Computed values

compound, symmetry, method, result
α-Fe2O3, -, MACE-MPA-0 (machine-learned potential), unit cell volume (hexagonal axes) 327.2 Å³; number of formula units Z 6
lanthanum uranium tungsten boride (LaUW2B8), Amm2, PET-OMat-S (machine-learned potential), unit cell volume (Z = 2) 264.0 Å³
Al5AsSb4, Imm2, PBEsol, unit cell volume 558.8 Å³; number of formula units Z 2
scandium hafnium oxide (Sc2Hf2O7), Fd-3m, AM05, volume of the unit cell 1039 Å³; number of formula units Z 8
MgAsBr2, P-3m1, r2SCAN+rVV10, unit cell volume (8 atoms) 210.6 Å³
lithium telluride (Li3Te2), C2/m, r2SCAN, unit cell volume (20 atoms) 511.6 Å³
Ga6P2As3Sb, Pmm2, PBEsol, volume of the conventional unit cell 271.6 Å³; number of atoms in the cell 12
TiIrRhGa, I-4m2, PET-MAD-S 1.6 (machine-learned potential), unit-cell volume (Z = 2) 114.0 Å³; volume per atom 14.25 Å³
Cd2Hg4S5Se, P3m1, Stillinger-Weber (force field), unit cell volume (Z = 1) 305.8 Å³
calcium copper nickel silicide (Ca4Cu3NiSi8), C2/m, HISS, cell volume 579.9 Å³; number of atoms in the cell 32
4H-GeC, P63mc, LDA, unit cell volume (8 atoms) 93.81 Å³
CaLaFeSnO6, Pc, r2SCAN+U, unit cell volume (20 atoms) 248.6 Å³; volume per atom 12.43 Å³
Ga7Ge2, Amm2, r2SCAN, cell volume V 386.3 Å³; number of atoms in the cell 18
Pb(AsF6)F, P-1, r2SCAN+rVV10, unit cell volume (Z = 2) 228.4 Å³
Ga3PAs2, Imm2, GFN1-xTB (tight binding), volume of the conventional unit cell (12 atoms) 281.7 Å³
SnZrS2Se2, C2/m, BEEF-vdW, unit-cell volume (12 atoms) 326.9 Å³
BaCa4Ge2N6, C2/m, r2SCAN, cell volume 828.9 Å³; number of formula units Z 4
Mn2FeGa, P4/mmm, MS2, conventional cell volume 47.56 Å³; number of formula units Z 1; volume per atom 11.89 Å³
MgLa3O, Pmmm, HISS, cell volume (Z = 1) 139.3 Å³
intermetallic ScTiAu2, P4/mmm, r2SCAN+rVV10, unit cell volume 72.32 Å³; number of formula units Z 1
Na2Cd(CO3)2, R-3, HSE06+D3, "cell volume (hexagonal axes, 33 atoms) 373.2 Å³"
cerium mercury vanadium oxide (CeHgV2O8), I-4m2, r2SCAN, unit cell volume (Z = 2) 329.8 Å³
calcium ruthenium oxide (CaRuO5), P2_1/c, r2SCAN, unit cell volume (Z = 4) 388.1 Å³; volume per atom 13.86 Å³
In3Ga3S3Te2Se, P31m, rVV10, unit cell volume (Z = 1) 341.0 Å³; volume per atom 28.42 Å³
NiTc2O8, P-3, r2SCANh, unit cell volume 171.6 Å³; number of formula units Z 1
SrIF, P4/nmm, r2SCAN+rVV10, cell volume V 158.3 Å³; number of atoms in the cell 6
YP, P-6m2, r2SCAN+rVV10, conventional cell volume (Z = 1) 46.86 Å³
Cs2TeSOF4, Cm, PBEsol, conventional cell volume (18 atoms) 402.5 Å³
intermetallic Pt2AuAg3, P-3m1, r2SCAN+D3(BJ), unit-cell volume 193.1 Å³; number of atoms in the cell 12
SnGePb4, P3m1, HSE06, cell volume 446.7 Å³; number of formula units Z 2; volume per atom 37.22 Å³
W3MoSe8, P63/mmc, GFN1-xTB (tight binding), unit cell volume (24 atoms) 457.1 Å³; volume per atom 19.05 Å³
lanthanum gadolinium antimonide (LaGdSb4), Cmc2_1, r2SCAN, cell volume (Z = 4) 715.0 Å³; volume per atom 29.79 Å³